DFT results

With PET-MAD-S 1.6 (machine-learned potential), we obtain for rhombohedral BiSbTe3 in R3m a volume of the unit cell (hexagonal axes) of 485.3 Å³ and a number of atoms in the cell of 15.
Calculations on MgSO3·5H2O in P1 with r2SCAN+rVV10 yield a cell volume V (Z = 1) of 173.2 Å³.